Task: estimate the DFT-LDA result for rock-salt barium selenide.
Answer: cell volume V (Z = 4) 274.7 Å³ and volume per atom 34.34 Å³

Q: What does EAM (force field) give for orthorhombic TiPtAu₂ in Cmcm?
A: The cell volume V is 269.8 Å³ and the number of formula units Z is 4.

Q: What does r2SCAN+U give for orthorhombic MgVO₃ in Pnma?
A: The cell volume V is 190.6 Å³ and the number of formula units Z is 4.

Task: estimate the DFT-LDA result for cubic Ga₃Li in Pm3̄m.
Answer: cell volume V 62.11 Å³, number of atoms in the cell 4 and volume per atom 15.53 Å³

Q: What does PBE+D3 give for tetragonal rubidium superoxide in I4/mmm?
A: The cell volume V is 126.3 Å³ and the number of atoms in the cell is 6.

Q: What does MACE-MPA-0 (machine-learned potential) give for monoclinic ScCN in C2/m?
A: The cell volume V is 134.7 Å³, the number of atoms in the cell is 12 and the volume per atom is 11.23 Å³.

Task: estimate the r2SCAN meta-GGA result for hexagonal MgCuSn in P6̄2m.
Answer: cell volume V 167.1 Å³ and number of atoms in the cell 9

Task: estimate the DFT (PBEsol) result for monoclinic In₂Te in C2/m.
Answer: cell volume V (12 atoms) 353.2 Å³

Task: estimate the r2SCAN meta-GGA result for tetragonal potassium niobium oxide.
Answer: cell volume V (Z = 1) 64.90 Å³

Q: What does r2SCAN meta-GGA give for fluorite-type SrCl2 in Fm-3m?
A: The cell volume V (12 atoms) is 342.1 Å³ and the volume per atom is 28.50 Å³.

Q: What does optB88-vdW give for orthorhombic Nb₆AgPd₃ in Amm2?
A: The cell volume V (Z = 2) is 342.6 Å³ and the volume per atom is 17.13 Å³.

Q: What does r2SCAN+rVV10 give for K3AlSe3 in P21/c?
A: The cell volume V (28 atoms) is 845.0 Å³.

Task: estimate the rev-vdW-DF2 result for orthorhombic tungsten diboride in Pmmn.
Answer: cell volume V (6 atoms) 57.22 Å³

Task: estimate the MACE-MPA-0 (machine-learned potential) result for rhombohedral Mg₂ScTaO₆ in R3.
Answer: cell volume V (hexagonal axes, 30 atoms) 340.4 Å³

Q: What does r2SCAN meta-GGA give for tetragonal HfCu₄Al₈ in I4/mmm?
A: The cell volume V (Z = 2) is 374.1 Å³.

Task: estimate the DFT (PBE) result for tetragonal Li₂BaTe₂ in I4/mmm.
Answer: cell volume V 287.6 Å³ and number of formula units Z 2

Task: estimate the optB88-vdW result for tetragonal YAg₂ in I4/mmm.
Answer: cell volume V (Z = 2) 130.5 Å³

Task: estimate the r2SCAN+rVV10 result for LaAgSeTe in R-3m.
Answer: cell volume V (hexagonal axes) 700.6 Å³ and number of formula units Z 6

Q: What does HSE06 hybrid DFT give for CsRbK2Lu4P4O2 in Amm2?
A: The cell volume V is 718.1 Å³ and the number of atoms in the cell is 28.

Task: estimate the r2SCANh result for rhombohedral Mg₁₅CdSn₁₆O₄₈ in R3.
Answer: cell volume V (hexagonal axes) 2710 Å³, number of formula units Z 3 and volume per atom 11.29 Å³

Q: What does DFT (PBE) give for monoclinic germanium phosphide (remark: it relaxed far from the starting structure)?
A: The cell volume V (24 atoms) is 596.9 Å³.

Task: estimate the DFT-LDA result for alpha-magnesium sulphate.
Answer: cell volume V 254.3 Å³ and number of atoms in the cell 24

Q: What does DFT (PBE) give for hexagonal YRhPb in P6̄2m?
A: The cell volume V (Z = 3) is 199.9 Å³.

Task: estimate the HSE06 hybrid DFT result for calcite-type gallium borate in R3̄c.
Answer: cell volume V (hexagonal axes) 257.4 Å³ and number of formula units Z 6